First-principles data

Q: What does r²SCAN give for Pd3CuZn2 (Cmmm)?
A: The palladium 4d density of states at the Fermi energy per eV per palladium atom is 0.20, the copper 3d density of states at the Fermi energy per eV per copper atom is 0.11 and the zinc 3d density of states at the Fermi energy per eV per zinc atom is 0.006.

Task: estimate the r²SCAN result for the Rh-Pd-Cu compound RhPd3Cu12 (P4/mmm, No. 123).
Answer: ε′(633 nm) -9.7 and ε″(633 nm) 18

Task: estimate the HSE06 result for Te_Bi in antiperovskite Ca3BiN.
Answer: (+/0) CTL above the VBM 1.05 eV and donor ionization energy (+/0) 0.00 eV

Task: estimate the r²SCAN result for TiNb4S8 (titanium niobium sulfide) (P6_3/mmc, No. 194).
Answer: magnetization 0.009 T and spin polarisation at the Fermi level 67 %

Task: estimate the r²SCAN result for Sc2CrTeO8 (Cmmm, No. 65).
Answer: antiferromagnetic transition temperature 8.7 K, T_MFA 11 K, θCW -11 K, magnon bandwidth W 3.3 meV, maximum spin-wave velocity 2.1 km s⁻¹ and minimum spin-wave velocity 1.1 km s⁻¹

Task: estimate the r2SCAN with HSE06 band edges result for N_i in Ca4(CN2)N2 (Pnma, No. 62).
Answer: (-/3-) CTL above the VBM 2.09 eV and (-/3-) CTL below the CBM 0.70 eV

Task: estimate the HISS+SOC result for In5P2As2Sb (Cm, No. 8).
Answer: CBM effective mass 0.06 m_e

Q: What does r²SCAN give for the Co-Ni-Ga compound Co2NiGa3 (P-3m1, No. 164)?
A: The number of 3d electrons per cobalt atom in filled states is 8.0, the normalized first moment of the occupied Co 3d projected density of states about EF is -2.22 eV, the number of 3d electrons per nickel atom in filled states is 8.9, the normalized first moment of the occupied Ni 3d projected density of states about EF is -2.47 eV, the number of 4s electrons per gallium atom in filled states is 1.1 and the normalized first moment of the occupied Ga 4s projected density of states about EF is -8.00 eV.

Task: estimate the r²SCAN result for HfSb (hafnium antimonide) (Cmcm, No. 63).
Answer: stiffness coefficient c11 135 GPa, stiffness coefficient c12 63.9 GPa, stiffness coefficient c13 85.9 GPa, stiffness coefficient c22 218 GPa, stiffness coefficient c23 41.0 GPa and stiffness coefficient c33 220 GPa

Task: estimate the r2SCAN + spin-orbit coupling result for CoPd2 (Pnma).
Answer: μ₀M_spin 0.78 T

Task: estimate the r2SCAN + spin-orbit coupling result for valence-band holes in AgCd2InS4 (silver cadmium indium sulfide) (I-42m, No. 121) (remark: The undoped crystal's own electrons and holes change the coefficient by 10 μV/K or more up to 10¹⁸ per cm³ at 900 K, and the second set's often at heavier doping and lower temperature too. Those values hang on the gap, and on giving electrons and holes the same relaxation time. r2SCAN usually makes a gap too narrow. HSE06 gives these bands a gap of 1.77 eV).
Answer: thermopower at 900 K for a doping level of 1e+18 cm⁻³ 729 μV K⁻¹, thermopower at 900 K for a doping level of 1e+19 cm⁻³ 550 μV K⁻¹, thermopower at 900 K for a doping level of 1e+20 cm⁻³ 355 μV K⁻¹ and thermopower at 900 K for a doping level of 1e+21 cm⁻³ 175 μV K⁻¹

Q: What does LDA give for neutral H_i in Fe2TlS2 (iron thallium sulfide) (I4/mmm, No. 139) (25-atom cell, chemical potentials of the pure elements) (remark: doubtful: it includes the strain energy of another functional's geometry)?
A: The formation energy E_f is 0.62 eV.

Q: What does r2SCAN shifted to the HSE06 gap give for CsSbBrF3 (P-1)?
A: The direct absorption onset at α = 1 μm⁻¹ is 5.05 eV, the calculated excess of the optical onset over the energy gap is 0.16 eV, the direct absorption onset at α = 10 μm⁻¹ is 5.14 eV, the direct optical absorption coefficient α at λ = 589 nm is 0.00 per μm and the photovoltaic efficiency limit of a 0.5 μm film from direct optical transitions is 0.0 %.

Q: What does r²SCAN give for La3Ga5ZrO14 (lanthanum gallium zirconium oxide) (P321, No. 150)?
A: The powder SHG coefficient is 1.42 pm/V, the maximum SHG coefficient d for parallel pump and harmonic polarizations is 2.05 pm/V and the Miller coefficient is 0.060 pm/V.

Task: estimate the r2SCAN+rVV10 with HSE06 band edges result for the cubic NaCl(110)/tetragonal PbTiO3(100) heterointerface.
Answer: VBO (NaCl − PbTiO3) -0.640 eV and CBO (NaCl − PbTiO3) 3.19 eV

Q: What does r²SCAN give for CaMgIrGe2 (calcium magnesium iridium germanide) (I-4m2, No. 119)?
A: The plasma frequency ωp is 3.64 eV, the RMS Fermi velocity is 4.05 ×10⁵ m/s, the product of electrical resistivity ρ and carrier mean free path λ is 16.4 ×10⁻¹⁶ Ω m², the smallest intraband plasma frequency is 3.06 eV, the largest principal plasma frequency is 3.90 eV and the ρ0λ along the best axis is 14.3 ×10⁻¹⁶ Ω m².